Calculated properties

Within r²SCAN, a neutral Ge vacancy in pseudowollastonite-type SrGeO3 [C2/c] (site 4e at 0 0.84 0.25, Ge-rich) is found to have a formation energy before relaxation of 11.71 eV and a ΔM_net of 2 μB. A neutral Sn vacancy in ε-Ag3Sn [Pmmn] (Sn-rich) was studied in r²SCAN, where its formation energy before relaxation equals 1.10 eV. Within r²SCAN, a neutral missing S atom (v_{S}) in thiospinel Ir2CuS4 (in the sulfur-rich limit) is found to have a formation energy before relaxation of 3.09 eV and a ΔM_net of 0.0 μB. A neutral missing Bi atom (v_{Bi}) in BiSb3Te6 [R3m, No. 160] (in the bismuth-rich limit) was studied in r2SCAN+rVV10, where its formation energy before relaxation equals 2.05 eV. A neutral Bi vacancy in Ca2Bi2O5 [P21/c] (Bi-rich) was studied in r²SCAN, where its formation energy before relaxation equals 6.93 eV and its ΔM_net equals 1 μB. A neutral missing Nb atom (v_{Nb}) in intermetallic Nb3Ir [Pm-3n, No. 223] (in the niobium-rich limit) was studied in r²SCAN, where its formation energy before relaxation equals 3.46 eV and its ΔM_net equals 0.0 μB. Within r2SCAN+rVV10, a neutral Zn vacancy in CdZnSe2 [I-42d] (Zn-rich) is found to have a formation energy before relaxation of 4.04 eV and a ΔM_net of 0.0 μB. Within r²SCAN, a neutral Sc vacancy in ScAlN2 [Pmc21] (Sc-rich) is found to have a formation energy before relaxation of 10.60 eV and a ΔM_net of 3 μB. A neutral missing Ir atom (v_{Ir}) in Ba7Ir12B12 (barium iridium boride) [R-3m, No. 166] (18h site at (0.13, 0.87, 0.14), Ir-rich conditions) was studied in r²SCAN, where its formation energy before relaxation equals 3.20 eV and its ΔM_net equals 0.0 μB. A neutral missing Rh atom (v_{Rh}) in RhPSe [P2_13, No. 198] (in the rhodium-rich limit) was studied in r²SCAN, where its formation energy before relaxation equals 5.24 eV and its ΔM_net equals 1 μB. Within r²SCAN, a neutral missing Al atom (v_{Al}) in intermetallic Mo3Al8 [C2/m, No. 12] (4i site at (0.46, 0, 0.18), Al-rich conditions) is found to have a formation energy before relaxation of 2.95 eV. A neutral Cd vacancy in Hg4CdTe5 [P3m1] (site 1b at 1/3 2/3 0.1, Cd-rich) was studied in r2SCAN+rVV10, where its formation energy before relaxation equals 2.83 eV. Within r2SCAN+rVV10, a neutral missing Sb atom (v_{Sb}) in InGa7Sb8 (indium gallium antimonide) [F-43m, No. 216] (Wyckoff position 16e at (0.87, 0.87, 0.87), Sb-rich limit) is found to have a formation energy before relaxation of 3.45 eV. A neutral missing N atom (v_{N}) in In2AlN3 (indium aluminum nitride) [Cmc2_1, No. 36] (Wyck. 8b, frac. coords. 0.15 0.18 0.6, N-rich environment) was studied in r²SCAN, where its formation energy before relaxation equals 2.22 eV. Within r²SCAN, a neutral missing vanadium atom (Va_{V}) in MAX-phase GaV2C (in the vanadium-rich limit) is found to have a formation energy before relaxation of 3.64 eV and a ΔM_net of 0.0 μB. Within r²SCAN, a neutral missing C atom (v_{C}) in Ta2Cr2C3 (tantalum chromium carbide) [C2/m, No. 12] (4i site at (0.24, 0, 0.75), C-rich conditions) is found to have a formation energy before relaxation of 1.95 eV and a ΔM_net of 0.2 μB. A neutral missing Ir atom (v_{Ir}) in 9M-barium iridate (4i site at (0.42, 0, 0.33), Ir-rich conditions) was studied in r²SCAN, where its formation energy before relaxation equals 3.86 eV and its ΔM_net equals 2.5 μB. A neutral missing O atom (v_{O}) in cubic bismuth stannate (under O-rich growth conditions, 8a site at x = 0.12, y = 0.12, z = 0.12) was studied in r²SCAN (remark: Another defect let the crystal relax to a form that is 16 meV per atom lower, so the crystal is unstable at 0 K, and these numbers are for the undistorted form), where its formation energy before relaxation equals 3.47 eV and its ΔM_net equals 0.0 μB. Within r²SCAN, a neutral missing Pt atom (v_{Pt}) in CuAu-type PtNi (in the platinum-rich limit) is found to have a formation energy before relaxation of 2.03 eV. Within r2SCAN+rVV10, a neutral Se vacancy in Cd2TeSe [P-4m2] (Se-rich) is found to have a formation energy before relaxation of 3.88 eV and a ΔM_net of 0.0 μB. Within r²SCAN, a neutral missing N atom (v_{N}) in orthorhombic magnesium tin nitride (under N-rich growth conditions, 4a site at x = 0.09, y = 0.13, z = 0.38) is found to have a formation energy before relaxation of 2.11 eV. A neutral missing N atom (v_{N}) in Ti3InN (titanium indium nitride) [Pm-3m, No. 221] (in the nitrogen-rich limit) was studied in r²SCAN, where its formation energy before relaxation equals 4.11 eV and its ΔM_net equals 2 μB. A neutral Mo vacancy in MoAlB MAB phase [Cmcm] (Mo-rich) was studied in r²SCAN, where its formation energy before relaxation equals 3.28 eV and its ΔM_net equals 0.0 μB. Within r2SCAN+rVV10, a neutral missing K atom (v_{K}) in K4NdDy3Te8 (potassium neodymium dysprosium telluride) [R-3m, No. 166] (Wyckoff position 9e at (0.5, 0, 0), K-rich limit) is found to have a formation energy before relaxation of 3.22 eV.